First-principles data

Compound	Functional	Remark	Result
a-Ge–Te–Se (13 at.% Ge, 32 at.% Te and 55 at.% Se)	r2SCAN+rVV10	a learned potential made the glass; this method failed its lab check; its conductivities tend to be low	vibrational thermal conductivity at 600 K in the Allen–Feldman model 0.132 W/(m·K)
a-Si0.56Ge0.23Na0.21Ox	r2SCAN+rVV10	a learned potential made the glass; this method failed its lab check; its conductivities tend to be low	vibrational thermal conductivity at 100 K in the Allen–Feldman model 0.395 W/(m·K); vibrational thermal conductivity at 150 K in the Allen–Feldman model 0.517 W/(m·K); vibrational thermal conductivity at 200 K in the Allen–Feldman model 0.595 W/(m·K); vibrational thermal conductivity at 250 K in the Allen–Feldman model 0.648 W/(m·K); vibrational thermal conductivity at 400 K in the Allen–Feldman model 0.742 W/(m·K); vibrational thermal conductivity at 500 K in the Allen–Feldman model 0.776 W/(m·K)
a-Ge–As–Te–Se (32 at.% Ge, 20 at.% As, 20 at.% Te and 28 at.% Se)	r2SCAN+rVV10	a learned potential made the glass; this method failed its lab check; its conductivities tend to be low	vibrational thermal conductivity at 600 K in the Allen–Feldman model 0.153 W/(m·K)
amorphous silicon aluminum oxynitride (Si0.59Al0.41O0.77N0.683)	r2SCAN+rVV10	a learned potential made the glass; this method failed its lab check; its conductivities tend to be low	vibrational thermal conductivity at 100 K in the Allen–Feldman model 0.498 W/(m·K); vibrational thermal conductivity at 150 K in the Allen–Feldman model 0.789 W/(m·K); vibrational thermal conductivity at 200 K in the Allen–Feldman model 1.01 W/(m·K); vibrational thermal conductivity at 250 K in the Allen–Feldman model 1.17 W/(m·K); vibrational thermal conductivity at 400 K in the Allen–Feldman model 1.46 W/(m·K); vibrational thermal conductivity at 500 K in the Allen–Feldman model 1.56 W/(m·K)
amorphous aluminum silicon oxynitride (Al0.78Si0.22O0.644N0.644)	r2SCAN+rVV10	a learned potential made the glass; this method failed its lab check; its conductivities tend to be low	vibrational thermal conductivity at 100 K in the Allen–Feldman model 0.548 W/(m·K); vibrational thermal conductivity at 150 K in the Allen–Feldman model 0.892 W/(m·K); vibrational thermal conductivity at 200 K in the Allen–Feldman model 1.16 W/(m·K); vibrational thermal conductivity at 250 K in the Allen–Feldman model 1.35 W/(m·K); vibrational thermal conductivity at 400 K in the Allen–Feldman model 1.68 W/(m·K); vibrational thermal conductivity at 500 K in the Allen–Feldman model 1.79 W/(m·K)
a-Ta0.27Te0.73Ox	r2SCAN+rVV10	a learned potential made the glass; this method failed its lab check; its conductivities tend to be low	vibrational thermal conductivity at 100 K in the Allen–Feldman model 0.306 W/(m·K); vibrational thermal conductivity at 150 K in the Allen–Feldman model 0.399 W/(m·K); vibrational thermal conductivity at 200 K in the Allen–Feldman model 0.465 W/(m·K); vibrational thermal conductivity at 250 K in the Allen–Feldman model 0.514 W/(m·K); vibrational thermal conductivity at 400 K in the Allen–Feldman model 0.595 W/(m·K); vibrational thermal conductivity at 500 K in the Allen–Feldman model 0.621 W/(m·K)
a-Ge–Te (44 at.% Ge and 56 at.% Te)	r2SCAN+rVV10	a learned potential made the glass; this method failed its lab check; its conductivities tend to be low	vibrational thermal conductivity at 100 K in the Allen–Feldman model 0.145 W/(m·K); vibrational thermal conductivity at 150 K in the Allen–Feldman model 0.151 W/(m·K); vibrational thermal conductivity at 200 K in the Allen–Feldman model 0.153 W/(m·K); vibrational thermal conductivity at 250 K in the Allen–Feldman model 0.155 W/(m·K); vibrational thermal conductivity at 400 K in the Allen–Feldman model 0.156 W/(m·K); vibrational thermal conductivity at 500 K in the Allen–Feldman model 0.156 W/(m·K)
amorphous Hf62Si38 oxide	r2SCAN+rVV10	a learned potential made the glass; this method failed its lab check; its conductivities tend to be low	vibrational thermal conductivity at 600 K in the Allen–Feldman model 0.799 W/(m·K)
amorphous Ge22Sb18Se60	r2SCAN+rVV10	a learned potential made the glass; this method failed its lab check; its conductivities tend to be low	vibrational thermal conductivity at 600 K in the Allen–Feldman model 0.158 W/(m·K)
a-Ge–Te–S (40 at.% Ge, 27 at.% Te and 33 at.% S)	r2SCAN+rVV10	a learned potential made the glass; this method failed its lab check; its conductivities tend to be low	vibrational thermal conductivity at 100 K in the Allen–Feldman model 0.142 W/(m·K); vibrational thermal conductivity at 150 K in the Allen–Feldman model 0.152 W/(m·K); vibrational thermal conductivity at 200 K in the Allen–Feldman model 0.157 W/(m·K); vibrational thermal conductivity at 250 K in the Allen–Feldman model 0.159 W/(m·K); vibrational thermal conductivity at 400 K in the Allen–Feldman model 0.162 W/(m·K); vibrational thermal conductivity at 500 K in the Allen–Feldman model 0.163 W/(m·K)
amorphous Al89Si11 oxynitride with 50% N	r2SCAN+rVV10	a learned potential made the glass; this method failed its lab check; its conductivities tend to be low	vibrational thermal conductivity at 600 K in the Allen–Feldman model 1.88 W/(m·K)
amorphous Zr50Te50 oxide	r2SCAN+rVV10	a learned potential made the glass; this method failed its lab check; its conductivities tend to be low	vibrational thermal conductivity at 100 K in the Allen–Feldman model 0.338 W/(m·K); vibrational thermal conductivity at 150 K in the Allen–Feldman model 0.459 W/(m·K); vibrational thermal conductivity at 200 K in the Allen–Feldman model 0.547 W/(m·K); vibrational thermal conductivity at 250 K in the Allen–Feldman model 0.610 W/(m·K); vibrational thermal conductivity at 400 K in the Allen–Feldman model 0.712 W/(m·K); vibrational thermal conductivity at 500 K in the Allen–Feldman model 0.744 W/(m·K)
a-Ge–Te–S (35 at.% Ge, 15 at.% Te and 50 at.% S)	r2SCAN+rVV10	a learned potential made the glass; this method failed its lab check; its conductivities tend to be low	vibrational thermal conductivity at 100 K in the Allen–Feldman model 0.155 W/(m·K); vibrational thermal conductivity at 150 K in the Allen–Feldman model 0.171 W/(m·K); vibrational thermal conductivity at 200 K in the Allen–Feldman model 0.179 W/(m·K); vibrational thermal conductivity at 250 K in the Allen–Feldman model 0.184 W/(m·K); vibrational thermal conductivity at 400 K in the Allen–Feldman model 0.190 W/(m·K); vibrational thermal conductivity at 500 K in the Allen–Feldman model 0.192 W/(m·K)
amorphous silicon oxynitride (SiO1.505N0.33)	r2SCAN+rVV10	a learned potential made the glass; this method failed its lab check; its conductivities tend to be low	vibrational thermal conductivity at 600 K in the Allen–Feldman model 1.23 W/(m·K)
amorphous silicon aluminum calcium oxynitride (Si0.64Al0.27Ca0.09O1.226N0.366)	r2SCAN+rVV10	a learned potential made the glass; this method failed its lab check; its conductivities tend to be low	vibrational thermal conductivity at 100 K in the Allen–Feldman model 0.463 W/(m·K); vibrational thermal conductivity at 150 K in the Allen–Feldman model 0.684 W/(m·K); vibrational thermal conductivity at 200 K in the Allen–Feldman model 0.842 W/(m·K); vibrational thermal conductivity at 250 K in the Allen–Feldman model 0.957 W/(m·K); vibrational thermal conductivity at 400 K in the Allen–Feldman model 1.16 W/(m·K); vibrational thermal conductivity at 500 K in the Allen–Feldman model 1.23 W/(m·K)